Simulation summary

HfNb2C2 (R-3m, #166) was studied in r²SCAN, where its formation energy equals -0.83 eV per atom.
Within GGA-PBEsol, Pd2AuIn (P4/mmm, #123) is found to have a formation energy of -0.46 eV per atom.
Within r²SCAN, ZrTaRu2 (Fm-3m, #225) is found to have a formation energy of -0.52 eV per atom.
Within r2SCAN+U, PuBrF2 (Cmcm, #63) is found to have a formation energy of -3.46 eV per atom.
MgIrLi2 (I4/mmm) was studied in SG4, where its formation energy equals 0.00 eV per atom.
VMoN2 (Amm2, #38) was studied in r2SCAN+D3(BJ)+SOC, where its formation energy equals -0.97 eV per atom.
Within r2SCAN+rVV10, Zn2BeO3 (Cmc21) is found to have a formation energy of -2.10 eV per atom.
Within r2SCAN+rVV10, SnGe6Te8 (R-3) is found to have a formation energy of -0.01 eV per atom.